Computed values

- tetragonal HfFeCo2B (space group P4/mmm): DFT (r2SCAN) spontaneous magnetization 0.29 T, electron spin polarisation at ε_F 28 %
- monoclinic AuCrSnTe5 (space group P2_1/m): r2SCAN+rVV10 ρ 7.66 g cm⁻³, ΔE vs. competing phases 64 meV/atom, E_coh 3.14 eV per atom, DOS at the Fermi level 0.41 per eV per atom
- C8H4Br2O2 (space group C2/c): r2SCAN+rVV10 mean C Bader volume 10.2 Å^3, mean H Bader volume 5.9 Å^3, mean O Bader volume 14.9 Å^3, mean Br Bader volume 33.6 Å^3
- orthorhombic zirconium magnesium molybdate (MgZrMo3O12) (space group Pna2_1): DFT (r2SCAN) splitting of the top two valence bands 0.00 eV
- triclinic Nb4Pt5Ge5 (space group P1), neutral Nb vacancy, 28-atom cell, chemical potentials of the pure elements: rVV10 (remark: doubtful: it includes the strain energy of another functional's geometry) defect formation energy 2.3 eV
- trigonal PtTi2S3Se3 (space group P3m1): SCAN+rVV10 ΔE_f -1.1 eV per atom
- orthorhombic MgGaAl14 (space group Amm2): DFT (r2SCAN) σ_abs/V for a small spherical nanoparticle in water at λ = 400–700 nm 1.7 μm²/μm³, σ_abs/V for a small spherical nanoparticle in water at λ = 700–1350 nm 0.52 μm²/μm³
- monoclinic C8H4ClN2OTl (space group P2_1/c): r2SCAN+rVV10 energy above hull (E_hull) 450 meV/atom, E_coh 5.09 eV per atom, ρ 3.05 g cm⁻³, formation enthalpy with spin-orbit coupling 0.046 eV per atom